Within PBE0@PBE, the (001) surface of RuTe2 [Pa-3] (9.7 Å film) is found to have a valence band maximum below the vacuum level of 5.69 eV.